Calculated properties

Compound; Symmetry; Case; Method; Mean in-plane stress, positive in tension [GPa]
LaAsO4; I41/amd; -3% biaxial strain in the (001) plane, other dimensions held; r²SCAN; -9.160
mercury phosphide HgP₂; P6₃/mmc; (0001) biaxial strain, ε_∥ = +3%, ε_⊥ = 0; rev-vdW-DF2; 3.398
Zn-Ga-Al compound Zn₂GaAl; C2/m; +2.4% (001) biaxial strain; r²SCAN; 1.160